When the (10-10) surface of SiO2 (P6322) (ending in half a plane of O over Si2O, from the bulk band edges) is calculated with DFT-r2SCAN, the surface EA is 2.3 eV. When SiO2 (phase not stated) is measured, the surface electron affinity is 0.9 eV.